Computed values

## ZrRu5Si4 (P4/mmm)
MACE-MPA-0 (machine-learned potential) results
volume of the unit cell: 136.0 Å³
number of formula units Z: 1

## Po6Bi4As2Se3 (C2/m)
r2SCAN+D3(BJ) results
volume of the unit cell (Z = 2): 983.0 Å³

## C6H18MgN4O12S2 (P-1)
r2SCAN+rVV10 results
volume of the unit cell (43 atoms): 404.6 Å³

## GaTa4Te4Se4 (F-43m)
r2SCAN+rVV10 results
volume of the unit cell (52 atoms): 1294 Å³

## TlIn5S6 (P21/m)
r2SCAN results
volume of the unit cell: 617.0 Å³
number of atoms in the cell: 24

## Heusler Ru2HfSn (Fm-3m)
B3LYP results
volume of the unit cell: 270.4 Å³
number of atoms in the cell: 16

## Mg3ZnO4 (Cmmm)
SevenNet-0 (machine-learned potential) results
volume of the unit cell: 156.6 Å³
number of formula units Z: 2

## spinel CoRh2O4
PBEsol results
volume of the unit cell (Z = 8): 600.9 Å³

## Mg2CdHg2Te5 (C222)
r2SCAN results
volume of the unit cell: 1390 Å³
number of formula units Z: 4

## Fe4Co4SiGe3 (Pm)
PET-OMat-S (machine-learned potential) results
volume of the unit cell: 139.8 Å³
number of formula units Z: 1

## Li10Ni9Ta4O24 (P1)
r2SCAN results
volume of the unit cell (Z = 1): 432.9 Å³

## Sr3S2Se (P-3m1)
MS-B86bl results
volume of the unit cell: 177.8 Å³
number of formula units Z: 1